Calculated properties

PbB2Se4 (P21/c) by derived from the Wannier-Mott model (on r2SCAN's masses and permittivity) and from G0W0 from r2SCAN -> ratio of the lowest singlet exciton's binding energy to G0W0's least direct gap 2.5 %